r²SCAN predicts that BaP2TeS8 in R-3 has a r2SCAN gap without SOC of 1.47 eV. r²SCAN gives Sc2Mn2Ni15 in R-3m an electric field gradient V_zz at Sc of 2.11 ×10²¹ V/m², an EFG asymmetry parameter η at the Sc site of 0.00, a modulus of the scandium nuclear quadrupole coupling e²Qq/h of 11.2 MHz, a highest-frequency Sc NQR line of 2.41 MHz, an electric field gradient V_zz at Mn of 4.12 ×10²¹ V/m² and an EFG asymmetry parameter η at the Mn site of 0.00. r²SCAN predicts that Na2ClF in P4/nmm has an energy above the ground-state hull of 51 meV atom⁻¹, an atomization energy per atom of 3.56 eV/atom and a ρ_calc of 2.31 g/cm^3. When Zn2Mn3O8 (ordered spinel) is measured, the density is 5.06 g/cm³ (X-ray density). r²SCAN+U predicts that Zn2Mn3O8 in P6_3mc has a G-modulus of 69.4 GPa, an elastic modulus of 183 GPa, a Poisson's ratio of 0.32, a ρ_calc of 5.31 g/cm^3, a bulk modulus of 163 GPa and an A^U of 1.0. r²SCAN predicts that YCu3 in Pmmn has an interband ε_2 at 3 eV of 8.1 and an interband ε_2 at 5 eV of 5.7. r²SCAN gives Nd2B5 in C2/c a stiffness coefficient c46 of -35.9 GPa. PET-MAD-S 1.6 (machine-learned potential) predicts that Rb2Cd2PAs in P3m1 has a lowest optical phonon frequency at Γ (imaginary shown as negative) of 19.08 1/cm. r²SCAN + spin-orbit coupling gives Hg2AsBr in Pmma a SOC-induced valence-band spin splitting of 0.00 meV, a linear spin-splitting coefficient for holes of 0.00 eV Å, a conduction-band spin splitting Δ_c of 0.00 meV and a spin-splitting parameter α of the conduction band of 0.00 eV Å. r²SCAN+U predicts that Ba2CaCeGd2Cu2Ti2O14 in P4mm has a volume of 13 Å3/atom. HSE06 + spin-orbit coupling gives PbTe2 in Pa-3 an electrical conductivity per relaxation time σ/τ of the undoped material at room temperature of 0.27 ×10¹⁸ per Ω m s, an electrical conductivity per relaxation time σ/τ of the undoped material at 600 K of 0.95 ×10¹⁸ per Ω m s and an electrical conductivity per relaxation time σ/τ of the undoped material at 900 K of 2.7 ×10¹⁸ per Ω m s. r²SCAN+rVV10 gives La4YTe7 in Cm a calculated electronic band gap of 0.0 eV. r²SCAN and HSE06 predicts that elpasolite K2NaCuF6 has an electronic dielectric constant of 2.26, a lattice contribution to the static dielectric constant of 4.25, a refractive index n of 1.50, a n_max − n_min of 0.000, an electronic zero-frequency reflectivity R(0) of 0.041 and an electronic part of the polarisability (α_el) of 9.71 Å³ per formula unit. r²SCAN predicts that NaZnO in C2/m has an energy above the ground-state hull of 100 meV atom⁻¹, an atomization energy per atom of 2.99 eV/atom and a ρ_calc of 3.30 g/cm^3. BEEF-vdW predicts that La6PAs5 in C2/m (+4.5% shear strain between [001] and [010]) has a density of states within about 0.4 eV of the Fermi energy of 0.136 states/eV per atom, a strain energy E_s of 7.630 meV atom⁻¹ and a shear stress component of 1.823 GPa. HSE06+D3(BJ) gives TiSn3SSe7 in P3m1 a volume of 23 Å3/atom. r²SCAN predicts that In4Al2AsP5 in P3m1 (remark: without LO-TO splitting) has an ω_max(Γ) of 453 1/cm. r²SCAN gives MgNi4Si2 in I4/mcm a σ_abs/V for a small spherical nanoparticle in water at λ = 400–700 nm of 23 μm²/μm³ and a σ_abs/V for a small spherical nanoparticle in water at λ = 700–1350 nm of 6.5 μm²/μm³. r²SCAN gives MgHfNi2Bi2 in I-42d a calculated smallest same-k valence-to-conduction gap with SOC of 0.28 eV. r²SCAN gives Rb3SmV2O8 in P-3m1 a heat of formation of -2.8 eV/atom. r²SCAN gives La2Co3NiB4 in C222 a ρ_calc of 7.01 g/cm^3, a ΔE vs. competing phases of 9 meV atom⁻¹, an atomization energy per atom of 5.59 eV/atom and an electronic DOS g(E_F) of 0.31 per eV per atom. r²SCAN gives the (010) face of YMoN3 in C2/c (outermost layer 2 N, subsurface Y) a shift of the outer N atoms toward the vacuum, relative to the slab midplane of -0.23 Å. r²SCAN+U gives BaYCuCoO5 in P4/nmm a heat of formation of -2.3 eV/atom. PBEsol on HSE06 bands predicts that mobile electrons in zincblende BP (remark: The power factor isn't converged with the carriers' mesh of wavevectors) has an all-valley density-of-states mass m_DOS at room temperature of 1.3 m_e, a band-edge effective density of states at room temperature of 3.7 ×10¹⁹ per cm³, a model-predicted Seebeck coefficient α at a doping level of 1e18 cm⁻³ and T = 300 K of -460 μV/K, a PF_max (model, 300 K) of 240 μW/(cm K²), an electronic dielectric constant of 8.30 and a static relative permittivity of 8.4. r²SCAN+rVV10 shifted to the HSE06 gap predicts that VO(PO4) in P4/nmm has a long-wavelength limit of the optical refractive index n_∞ of 2.04, an electronic dielectric constant of 4.16, a refractive index at 589 nm of 2.13, a double refraction at long wavelengths of 0.060, a birefringence value (Δn) at λ = 589 nm of 0.116 and an Abbe number V_d of 15. PET-MAD-S 1.6 (machine-learned potential) predicts that Sn2Ag3AuIn2Bi2 in P3m1 has a volume of 28 Å3/atom. r²SCAN+rVV10 gives PdSb2S4 in P21/c a stiffness coefficient c46 of -1.3 GPa. HSE06 predicts that a neutral Sn-on-Si antisite defect (SnSi) (site 5 of 7) in Si7GeSn6 in Imm2 (28-atom host supercell, chemical potentials taken from the elemental phases) (remark: doubtful: it includes the strain energy of another functional's geometry) has a formation energy of 0.1 eV. PET-OMat-S (machine-learned potential) predicts that the (100) face of Ta3NbV in C2/m (t_film = 13.2 Å) has a γ_surf of 2.3 J/m2. r²SCAN+rVV10 gives Pa2H2SeS2 in R-3m a Pa-projected spin moment magnitude from a calculation with spin-orbit coupling of 0.64 μB and a net spin moment μ_S from a spin-orbit calculation of 1.89 μB per formula unit. r²SCAN gives Y3Zn8In in R3m an electric field gradient V_zz at In of -2.70 ×10²¹ V/m², an EFG asymmetry parameter η at the In site of 0.00, a modulus of the indium nuclear quadrupole coupling e²Qq/h of 50.3 MHz and a highest-frequency In NQR line of 8.39 MHz. PBEsol predicts that TiAg2In in Fm-3m (remark: without LO-TO splitting) has an ω_max(Γ) of 180 1/cm. PBEsol predicts that the (100) surface of KAg2SbSe4 in I-42m (10.5 Å film) has a VBM depth below vacuum of 4.8 eV.